Simulation summary

Crystal & Symmetry & Functional & Result \\
\hline
Ca3As2O6 & P-1 & r²SCAN & unit-cell volume 676.3 Å³; number of atoms in the cell 44; volume per atom 15.37 Å³ \\
LaYTl2Te3S & Pm & WC & unit-cell volume (8 atoms) 262.1 Å³; volume per atom 32.76 Å³ \\